formula  symmetry  method  result
FeCrO<sub>4</sub>F  #15  r2SCAN + spin-orbit coupling  magnetic anisotropy constant 0.044 MJ/m³; magnetic anisotropy energy 0.026 meV per magnetic atom
Fe<sub>5</sub>Co  #123  r2SCAN + spin-orbit coupling  magnetic anisotropy constant -0.15 MJ/m³; magnetic anisotropy energy -0.011 meV per magnetic atom; spin magnetisation 2.52 T